DFT (r2SCAN) predicts that RuAgP [P4/nmm] has a reflectivity at 450 nm of 53 %, a reflectivity at 550 nm of 57 %, a reflectivity at 633 nm of 51 % and a reflectivity at 650 nm of 50 %.
r2SCAN+rVV10 predicts that Cs₂LaNpS₄ [P3̄m1] has a CBM effective mass of 0.53 m₀.
r2SCAN+rVV10 gives Sr₈NiPd₂ [C2/m] a ΔHf of -0.15 eV per atom.
DFT (r2SCAN) predicts that Pt₂Ag₃Au₃ [Pmmm] has a shortest Ag–Ag distance of 2.80 Å, an Ag–Au nearest-neighbor distance of 2.80 Å and a Pt–Au nearest-neighbor distance of 2.80 Å.
DFT (r2SCAN) predicts that Y₂MgGeC [P4/mmm] has an ε1 at 633 nm of 12 and an imaginary dielectric function ε2(633 nm) of 17.
hybrid DFT (HSE06) predicts that the Hg_Mg defect in MgHg₂S₃ [Imm2] (remark: further charges may be stable) has a (+2/0) transition level above the valence band of 0.16 eV and a (+2/0) transition level below the conduction band of 1.37 eV.
DFT (r2SCAN) gives CaPt₄Au₈ [I4/mmm] a Ca 3d contribution to N(EF) in states per eV per Ca atom of 0.14, a Pt 5d contribution to N(EF) in states per eV per Pt atom of 0.64 and an Au 5d contribution to N(EF) in states per eV per Au atom of 0.17.
r2SCAN+rVV10 with independent particles and HSE06's gap gives Ga₂Se₅ [I4/m] (gap: HSE06, wavelength: 589, thickness: 500) a polarization anisotropy of the absorption onset of 0.19 eV, an optical absorption coefficient α at 589 nm of 0.00 per μm, a maximum theoretical power conversion efficiency (PCE) of a solar absorber layer 500 nm thick of 14.5 % and a high-frequency dielectric constant ε∞ in the independent-particle approximation of 10.02.
DFT (r2SCAN) predicts that α-gallium sesquioxide has an average on-site force constant of Ga of 282 N/m and an average on-site force constant of O of 244 N/m.
r2SCAN+rVV10 gives Ca₂As [Fm3̄m] a ΔHf of -1.10 eV per atom.
DFT (r2SCAN) gives Dy2PdZn16 [R3m] a shear modulus of 51 GPa and a Young's modulus E of 131 GPa.
r2SCAN+U predicts that Fe(SO₄)₂ [P1] has an effective mass of electrons at an angle of 23° to [011̄] of 8.9 m₀, an effective mass of electrons at an angle of 27° to [011] of 16 m₀ and an effective mass mn* for electrons 26° away from the a axis of 22 m₀.